Ca2CrAs2 [Ibam]; r²SCAN; unit-cell volume 484.6 Å³; number of formula units Z 4
ordered CdS0.5Se0.5 [P-4m2, no. 115]; GGA-PBE; unit cell volume (4 atoms) 111.6 Å³; volume per atom 27.90 Å³
rutile vanadium(IV) oxide [P42/mnm, no. 136]; r²SCAN; volume of the unit cell (6 atoms) 58.58 Å³; volume per atom 9.764 Å³
MgRu2O6 [P-31m]; HSE; cell volume V (9 atoms) 98.37 Å³
MgCoSe2 [P-4m2]; r²SCAN; cell volume 190.0 Å³; number of formula units Z 2; volume per atom 23.75 Å³
NbPS [Immm, no. 71]; r²SCAN; conventional cell volume (Z = 4) 196.2 Å³
YZn2 [P6/mmm]; r²SCAN; conventional cell volume (Z = 1) 59.91 Å³
strontium diiodide [R-3m, no. 166]; rev-vdW-DF2; unit cell volume (hexagonal axes) 812.5 Å³; number of formula units Z 6
ScAs3S6 [P-1, no. 2]; r2SCAN+rVV10; unit-cell volume (Z = 8) 1806 Å³
V2NbCu3 [P4/mmm]; SevenNet-0 (machine-learned potential); volume of the unit cell 81.56 Å³; number of atoms in the cell 6; volume per atom 13.59 Å³
MoHgSr2O6 [I4/m, no. 87]; SevenNet-0 (machine-learned potential); cell volume (Z = 2) 290.8 Å³
CuIn4 [Ccce]; GGA-PBEsol; conventional cell volume (20 atoms) 452.3 Å³